Q: What does PBE give for CoPtNi₂Si₄ (space group P2₁/m, no. 11) (+0.8% biaxial strain in the (001) plane)?
A: The longest distance from Co to its first shell of neighbours is 2.821 Å and the strain normal to the (001) plane is -0.704 %.